First-principles data

compound  space group  method  remark  Pugh's ratio B/G  longitudinal wave speed c_L [km/s]  transverse wave speed c_T [km/s]  average sound speed v_avg [km/s]  T_D [K]  minimal lattice thermal conductivity (k_min) [W/mK]
InSbF4  P21/c, #14  r2SCAN+rVV10  -  3.47  2.24  1.02  1.15  132  0.35
Pt2GaGe  P21/m  r2SCAN  metallic, and in good metals electrons carry most of the heat  2.49  4.12  2.11  2.36  278  0.73